{"formula": "ZnOHCl", "sg": "Pmn2_1, no. 31", "xc": "r²SCAN", "density [g/cm^3]": 3.75, "E_hull (compound itself excluded from the hull) [meV atom⁻¹]": 47, "cohesive energy Ec [eV/atom]": 3.27}
{"formula": "AlMoTi2", "sg": "Fm-3m, no. 225", "xc": "r²SCAN", "density [g/cm^3]": 5.72, "cohesive energy Ec [eV/atom]": 5.00, "DOS at the Fermi level [per eV per atom]": 0.74}
{"formula": "BiTeI (bismuth tellurium iodide)", "sg": "P3m1, no. 156", "measured": "density = 6.91 g/cm³ (experimental density)", "xc": "PBE", "density [g/cm^3]": 5.98, "E_hull (compound itself excluded from the hull) [meV atom⁻¹]": -28, "cohesive energy Ec [eV/atom]": 2.46}
{"formula": "YTl2LiF6", "sg": "Fm-3m, no. 225", "xc": "r2SCAN+rVV10", "density [g/cm^3]": 6.81, "E_hull (compound itself excluded from the hull) [meV atom⁻¹]": 54, "cohesive energy Ec [eV/atom]": 4.76}
{"formula": "Chevrel-phase Mo6LaSe8", "xc": "r²SCAN", "density [g/cm^3]": 7.00, "E_hull (compound itself excluded from the hull) [meV atom⁻¹]": -16, "cohesive energy Ec [eV/atom]": 4.76, "DOS at the Fermi level [per eV per atom]": 0.51}
{"formula": "RuSrKO4", "sg": "P4/nmm, no. 129", "xc": "r²SCAN", "density [g/cm^3]": 4.93, "E_hull (compound itself excluded from the hull) [meV atom⁻¹]": -30, "cohesive energy Ec [eV/atom]": 4.84}
{"formula": "Ni3SiH", "sg": "P4/mbm, no. 127", "xc": "r²SCAN", "density [g/cm^3]": 7.65, "E_hull (compound itself excluded from the hull) [meV atom⁻¹]": 40, "cohesive energy Ec [eV/atom]": 4.50, "DOS at the Fermi level [per eV per atom]": 0.50}
{"formula": "AlInK2Se4", "sg": "I-4, no. 82", "xc": "r²SCAN", "density [g/cm^3]": 3.63, "E_hull (compound itself excluded from the hull) [meV atom⁻¹]": 42, "cohesive energy Ec [eV/atom]": 3.42}
{"formula": "TaTiN2", "sg": "P6_3/mmc, no. 194", "case": "nonmagnetic calculation", "xc": "r²SCAN", "density [g/cm^3]": 10.35, "cohesive energy Ec [eV/atom]": 7.03, "DOS at the Fermi level [per eV per atom]": 0.47}
{"formula": "Os4Re3Nb6Ta5", "sg": "Cmmm, no. 65", "xc": "r²SCAN", "density [g/cm^3]": 15.62, "cohesive energy Ec [eV/atom]": 7.76, "DOS at the Fermi level [per eV per atom]": 0.37}
{"formula": "PdSr2LiH6", "sg": "P4/mmm, no. 123", "xc": "r²SCAN", "density [g/cm^3]": 4.39, "E_hull (compound itself excluded from the hull) [meV atom⁻¹]": 8, "cohesive energy Ec [eV/atom]": 2.91, "DOS at the Fermi level [per eV per atom]": 0.05}
{"formula": "NbLiNa2O4", "sg": "C222_1, no. 20", "xc": "r²SCAN", "density [g/cm^3]": 3.04, "E_hull (compound itself excluded from the hull) [meV atom⁻¹]": 54, "cohesive energy Ec [eV/atom]": 5.14}
{"formula": "AlCd4Sr", "sg": "Cmmm, no. 65", "xc": "PBEsol", "density [g/cm^3]": 6.69, "DOS at the Fermi level [per eV per atom]": 0.32}
{"formula": "Sn2Mg2Li", "sg": "P-3m1, no. 164", "xc": "r²SCAN", "density [g/cm^3]": 3.93, "cohesive energy Ec [eV/atom]": 2.41, "DOS at the Fermi level [per eV per atom]": 0.448}
{"formula": "quartz (silicon(IV) oxide)", "sg": "P3_221, no. 154", "measured": "density = 2.65 g/cm³ (β-quartz (low-temperature form, trigonal), 293 K)", "xc": "r²SCAN", "density [g/cm^3]": 2.64}
{"formula": "Sc2SbS3I3", "sg": "P2_1/m, no. 11", "xc": "r2SCAN+D4", "density [g/cm^3]": 4.04, "E_hull (compound itself excluded from the hull) [meV atom⁻¹]": 53}